crystal	space group	case	method	remark	result
rhombohedral B₄C	-	conduction electrons	HSE06+SOC	-	Seebeck coefficient at 900 K and a carrier concentration of 1e+18 cm⁻³ -785 μV/K; Seebeck coefficient at 900 K and a carrier concentration of 1e+19 cm⁻³ -587 μV/K; Seebeck coefficient at 900 K and a carrier concentration of 1e+20 cm⁻³ -389 μV/K; Seebeck coefficient at 900 K and a carrier concentration of 1e+21 cm⁻³ -194 μV/K
K2CuBr2Cl2	Cmmm	-	r²SCAN+rVV10	-	mean atomic volume 30.0 Å3/atom
Pd₈Bi₂Sb	C2/m, #12	-	DFT (r2SCAN)	-	D_calc 12.00 g/cc; ΔE vs. competing phases 28 meV per atom; cohesive energy per atom 3.92 eV per atom; density of states at the Fermi level 0.42 per eV per atom
amorphous Ti68Bi32 oxide	-	-	r²SCAN+rVV10	a learned potential made the glass; this method failed its lab check; its conductivities tend to be low	Allen-Feldman thermal conductivity at 100 K 0.396 W/(m·K); Allen-Feldman thermal conductivity at 150 K 0.578 W/(m·K); Allen-Feldman thermal conductivity at 200 K 0.713 W/(m·K); Allen-Feldman thermal conductivity at 250 K 0.809 W/(m·K); Allen-Feldman thermal conductivity at 400 K 0.965 W/(m·K); Allen-Feldman thermal conductivity at 500 K 1.01 W/(m·K)